First-principles data

Formula  Symmetry  Case  Method  Result
TiSnPt2Se8  #8  two-dimensional crystal, 3 layers  r2SCAN+D3(BJ)  cleavage energy 0.4 J/m²
perovskite BaHfS3  -  -  r2SCAN meta-GGA  formation energy -2.1 eV per atom
CoBe2  #227  -  r2SCAN, with independent particles  film's extinction coefficient k at 193 nm 1.64; film's refractive index n at 193 nm 1.53; thickness for an optical density of 3 at 193 nm 66 nm
Ta2Rh5Ni  #55  neutral vacant rhodium site (site 3 of 3), 32-atom cell  HSE06 hybrid DFT  density of states within about 0.4 eV of the Fermi level 0.451 states/eV per atom